Calculated properties

1. Ti4PtZn (Cmmm): HSE06 unit cell volume 191.1 Å³, number of formula units Z 2, volume per atom 15.93 Å³